| compound | symmetry | system | functional | remark | result |
|---|---|---|---|---|---|
| Ba5Si8O21 | C2/c | conduction-band electrons | r2SCAN+SOC | - | S at carrier concentration 1e+18 cm⁻³ and T = 600 K -484 uV/K; S at carrier concentration 1e+19 cm⁻³ and T = 600 K -289 uV/K; S at carrier concentration 1e+20 cm⁻³ and T = 600 K -112 uV/K |
| LaInS3 | Pnma | conduction-band electrons | HSE06+SOC | - | S at carrier concentration 1e+18 cm⁻³ and T = 600 K -574 uV/K; S at carrier concentration 1e+19 cm⁻³ and T = 600 K -377 uV/K; S at carrier concentration 1e+20 cm⁻³ and T = 600 K -190 uV/K; S at carrier concentration 1e+21 cm⁻³ and T = 600 K -39 uV/K |
| marcasite iron disulfide | Pnnm | p-type carriers | r2SCAN+SOC | The undoped crystal's own electrons and holes change the coefficient by 10 μV/K or more up to 10¹⁸ per cm³ at 900 K, and the second set's often at heavier doping and lower temperature too. Those values hang on the gap, and on giving electrons and holes the same relaxation time. r2SCAN usually makes a gap too narrow. HSE06 gives these bands a gap of 2.23 eV | S at carrier concentration 1e+18 cm⁻³ and T = 600 K 776 uV/K; S at carrier concentration 1e+19 cm⁻³ and T = 600 K 578 uV/K; S at carrier concentration 1e+20 cm⁻³ and T = 600 K 384 uV/K; S at carrier concentration 1e+21 cm⁻³ and T = 600 K 216 uV/K |
| Zn8TeSe7 | F-43m | electrons | HSE06+SOC | - | S at carrier concentration 1e+18 cm⁻³ and T = 600 K -332 uV/K; S at carrier concentration 1e+19 cm⁻³ and T = 600 K -152 uV/K; S at carrier concentration 1e+20 cm⁻³ and T = 600 K -46 uV/K |
| stibnite antimony trisulfide | - | p-type carriers | r2SCAN+SOC | - | S at carrier concentration 1e+18 cm⁻³ and T = 600 K 684 uV/K; S at carrier concentration 1e+19 cm⁻³ and T = 600 K 486 uV/K; S at carrier concentration 1e+20 cm⁻³ and T = 600 K 295 uV/K; S at carrier concentration 1e+21 cm⁻³ and T = 600 K 128 uV/K |
| hexagonal GeSb4Te7 | P-3m1 | electrons | r2SCAN+SOC | The undoped crystal's own electrons and holes change the coefficient by 10 μV/K or more up to 10¹⁸ per cm³ at 300 K, up to 10¹⁹ at 600 K and up to 10²⁰ at 900 K, and the second set's often at heavier doping and lower temperature too. Those values, of which some even have their sign reversed, hang on the gap, and on giving electrons and holes the same relaxation time. r2SCAN usually makes a gap too narrow. HSE06 gives these bands a gap of 0.10 eV | S at carrier concentration 1e+21 cm⁻³ and T = 600 K -80 uV/K |
| Zr3Pd4Bi2Sb2 | I-42m | conduction-band electrons | r2SCAN+SOC | The undoped crystal's own electrons and holes change the coefficient by 10 μV/K or more up to 10¹⁸ per cm³ at 600 K and up to 10¹⁹ at 900 K, and the second set's often at heavier doping and lower temperature too. Those values hang on the gap, and on giving electrons and holes the same relaxation time. HSE06 gives these bands a gap of 0.78 eV | S at carrier concentration 1e+18 cm⁻³ and T = 600 K -596 uV/K; S at carrier concentration 1e+19 cm⁻³ and T = 600 K -452 uV/K; S at carrier concentration 1e+20 cm⁻³ and T = 600 K -266 uV/K; S at carrier concentration 1e+21 cm⁻³ and T = 600 K -109 uV/K |
| GaNb3O9 | Pmc21 | p-type carriers | r2SCAN+SOC | - | S at carrier concentration 1e+18 cm⁻³ and T = 600 K 765 uV/K; S at carrier concentration 1e+19 cm⁻³ and T = 600 K 566 uV/K; S at carrier concentration 1e+20 cm⁻³ and T = 600 K 368 uV/K; S at carrier concentration 1e+21 cm⁻³ and T = 600 K 175 uV/K |
| rock-salt yttrium antimonide | - | p-type carriers | r2SCAN+SOC | The undoped crystal's own electrons and holes change the coefficient by 10 μV/K or more up to 10²¹ per cm³ at 300 K, up to 10²¹ at 600 K and up to 10²¹ at 900 K, and the second set's often at heavier doping and lower temperature too. Those values, of which some even have their sign reversed, hang on the overlap, and on giving electrons and holes the same relaxation time. r2SCAN can close a real gap. HSE06 gives these bands no gap | S at carrier concentration 1e+18 cm⁻³ and T = 600 K -16 uV/K; S at carrier concentration 1e+19 cm⁻³ and T = 600 K -15 uV/K; S at carrier concentration 1e+20 cm⁻³ and T = 600 K -14 uV/K; S at carrier concentration 1e+21 cm⁻³ and T = 600 K 10 uV/K |
| MgHfO3 (magnesium hafnate) | R-3 | conduction-band electrons | r2SCAN+SOC | - | S at carrier concentration 1e+18 cm⁻³ and T = 600 K -825 uV/K; S at carrier concentration 1e+19 cm⁻³ and T = 600 K -627 uV/K; S at carrier concentration 1e+20 cm⁻³ and T = 600 K -428 uV/K; S at carrier concentration 1e+21 cm⁻³ and T = 600 K -227 uV/K |
| Cu2InBS4 | I-4 | p-type carriers | r2SCAN+SOC | - | S at carrier concentration 1e+18 cm⁻³ and T = 600 K 797 uV/K; S at carrier concentration 1e+19 cm⁻³ and T = 600 K 599 uV/K; S at carrier concentration 1e+20 cm⁻³ and T = 600 K 400 uV/K; S at carrier concentration 1e+21 cm⁻³ and T = 600 K 204 uV/K |
| AgMoO3F | P21/m | conduction-band electrons | r2SCAN+SOC | - | S at carrier concentration 1e+18 cm⁻³ and T = 600 K -773 uV/K; S at carrier concentration 1e+19 cm⁻³ and T = 600 K -575 uV/K; S at carrier concentration 1e+20 cm⁻³ and T = 600 K -379 uV/K; S at carrier concentration 1e+21 cm⁻³ and T = 600 K -200 uV/K |
| MgInGaTe4 | I-4 | conduction-band electrons | r2SCAN+SOC | - | S at carrier concentration 1e+18 cm⁻³ and T = 600 K -602 uV/K; S at carrier concentration 1e+19 cm⁻³ and T = 600 K -406 uV/K; S at carrier concentration 1e+20 cm⁻³ and T = 600 K -229 uV/K; S at carrier concentration 1e+21 cm⁻³ and T = 600 K -100 uV/K |
| β-hafnium nitride chloride | - | conduction-band electrons | r2SCAN+SOC | - | S at carrier concentration 1e+18 cm⁻³ and T = 600 K -657 uV/K; S at carrier concentration 1e+19 cm⁻³ and T = 600 K -459 uV/K; S at carrier concentration 1e+20 cm⁻³ and T = 600 K -260 uV/K; S at carrier concentration 1e+21 cm⁻³ and T = 600 K -75 uV/K |
| AgSbS | Pnma | conduction-band electrons | HSE06+SOC | - | S at carrier concentration 1e+18 cm⁻³ and T = 600 K -585 uV/K; S at carrier concentration 1e+19 cm⁻³ and T = 600 K -392 uV/K; S at carrier concentration 1e+20 cm⁻³ and T = 600 K -197 uV/K; S at carrier concentration 1e+21 cm⁻³ and T = 600 K -45 uV/K |
| AcBr3 (actinium bromide) | P63/m | p-type carriers | r2SCAN+SOC | - | S at carrier concentration 1e+18 cm⁻³ and T = 600 K 712 uV/K; S at carrier concentration 1e+19 cm⁻³ and T = 600 K 513 uV/K; S at carrier concentration 1e+20 cm⁻³ and T = 600 K 317 uV/K; S at carrier concentration 1e+21 cm⁻³ and T = 600 K 133 uV/K |